Calculated properties

Calculations on CaRh2Cu4 [I4/mmm] with r2SCAN (remark: metallic, and in good metals electrons carry most of the heat) yield a B/G of 2.65, a speed of longitudinal sound waves of 5.06 km/s, a speed of sound (transverse waves) of 2.54 km/s, an average sound velocity of 2.85 km/s, a Debye characteristic temperature of 347 K and a minimum phonon thermal conductivity of 0.95 W m-1 K-1.
With r2SCAN, we obtain for Ti8Zn2C3N3 [P-3m1] (remark: metallic, and in good metals electrons carry most of the heat) a B/G of 1.47, a speed of longitudinal sound waves of 8.16 km/s, a speed of sound (transverse waves) of 4.87 km/s, an average sound velocity of 5.39 km/s, a Debye characteristic temperature of 710 K and a minimum phonon thermal conductivity of 1.9 W m-1 K-1.